First-principles data

## Sc2CuAg3 (P4mm)
r2SCAN results
perceptual lightness L*: 78
a*: -11
CIELAB b*: 10
CIELAB chroma C*: 15

## Ca2AuSb (Amm2)
r2SCAN+rVV10 results
perceptual lightness L*: 71
a*: -3
CIELAB b*: 2
CIELAB chroma C*: 4

## Rh5Sn (C2/m)
r2SCAN results
perceptual lightness L*: 87
a*: 1
CIELAB b*: 3
CIELAB chroma C*: 3

## LaAuSe (P4/nmm)
r2SCAN+rVV10 results
perceptual lightness L*: 60
a*: 4
CIELAB b*: -5
CIELAB chroma C*: 6

## Sr3Au2Zn2P4 (P-3m1)
r2SCAN results
perceptual lightness L*: 69
a*: -2
CIELAB b*: -2
CIELAB chroma C*: 3

## ScZr2Ni2 (C2/m)
r2SCAN results
perceptual lightness L*: 78
a*: 0.00
CIELAB b*: -1
CIELAB chroma C*: 1

## Ba6Pt2S (R-3)
r2SCAN results
perceptual lightness L*: 58
a*: 10
CIELAB b*: 23
CIELAB chroma C*: 25

## LaAu2Al3 (P6/mmm)
r2SCAN results
perceptual lightness L*: 82
a*: -6
CIELAB b*: 2
CIELAB chroma C*: 6

## SrIrAl3 (Imma)
r2SCAN results
perceptual lightness L*: 74
a*: 2
CIELAB b*: -1
CIELAB chroma C*: 2

## dizirconium carbide (Zr2C) (P4_2/mnm)
r2SCAN results
perceptual lightness L*: 69
a*: -2
CIELAB b*: 0.00
CIELAB chroma C*: 2

## Nb5Ge3 (I4/mcm)
r2SCAN results
perceptual lightness L*: 76
a*: 2
CIELAB b*: 2
CIELAB chroma C*: 3

## Zr3Cu4Ga4 (Immm)
r2SCAN results
perceptual lightness L*: 77
a*: -3
CIELAB b*: 6
CIELAB chroma C*: 7

## Ca2Pt3AuGe4 (P-4m2)
r2SCAN results
perceptual lightness L*: 82
a*: 0.00
CIELAB b*: 11
CIELAB chroma C*: 11

## LaNi3Ge2 (P6_3/mmc)
r2SCAN results
perceptual lightness L*: 75
a*: 2
CIELAB b*: 1
CIELAB chroma C*: 3

## Hf3TiIn2C2 (P3m1)
r2SCAN results
perceptual lightness L*: 76
a*: -2
CIELAB b*: 3
CIELAB chroma C*: 4

## BaScPd2 (P4/mmm)
r2SCAN results
perceptual lightness L*: 77
a*: 1
CIELAB b*: 10
CIELAB chroma C*: 10

## Ba2ZnGa4Si3 (P-4m2)
r2SCAN results
perceptual lightness L*: 81
a*: 0.00
CIELAB b*: 1
CIELAB chroma C*: 2

## Ti6MoIr5 (Cmmm)
r2SCAN results
perceptual lightness L*: 81
a*: -3
CIELAB b*: 2
CIELAB chroma C*: 3

## La2Ag2Si3 (Cmcm)
r2SCAN results
perceptual lightness L*: 76
a*: 1
CIELAB b*: -1
CIELAB chroma C*: 1

## Ca4In3Ge4 (C2/m)
r2SCAN results
perceptual lightness L*: 78
a*: 1
CIELAB b*: -3
CIELAB chroma C*: 3

## Ag3Au4Ga4 (P-1)
r2SCAN results
perceptual lightness L*: 88
a*: 1
CIELAB b*: 1
CIELAB chroma C*: 1

## Zr2PdBe2 (P4/mbm)
r2SCAN results
perceptual lightness L*: 80
a*: 0.00
CIELAB b*: 8
CIELAB chroma C*: 8

## PdAg6Au2 (C2/m)
r2SCAN results
perceptual lightness L*: 87
a*: 0.00
CIELAB b*: 10
CIELAB chroma C*: 10

## YScRh (P-62m)
r2SCAN results
perceptual lightness L*: 72
a*: 1
CIELAB b*: -6
CIELAB chroma C*: 6

## Fe2CuGa (I4/mmm)
r2SCAN results
perceptual lightness L*: 80
a*: 0.00
CIELAB b*: 6
CIELAB chroma C*: 6

## Y6Ni2Bi (Immm)
r2SCAN results
perceptual lightness L*: 74
a*: 1
CIELAB b*: -1
CIELAB chroma C*: 2

## Sr2AgSn (P4/mmm)
r2SCAN results
perceptual lightness L*: 77
a*: 0.00
CIELAB b*: 3
CIELAB chroma C*: 3

## Zr2ZnGe (P2_1/m)
r2SCAN results
perceptual lightness L*: 72
a*: 1
CIELAB b*: 1
CIELAB chroma C*: 2

## ScHfZn (I4mm)
r2SCAN results
perceptual lightness L*: 76
a*: 1
CIELAB b*: 0.00
CIELAB chroma C*: 1

## MoNi2Pt (Pnma)
r2SCAN results
perceptual lightness L*: 85
a*: 0.00
CIELAB b*: 0.00
CIELAB chroma C*: 0.00

## Ba2LaYS4 (P2/m)
r2SCAN+rVV10 results
perceptual lightness L*: 31
a*: 17
CIELAB b*: 1
CIELAB chroma C*: 17

## Zr4C2Te (R-3m)
r2SCAN results
perceptual lightness L*: 68
a*: 6
CIELAB b*: 6
CIELAB chroma C*: 8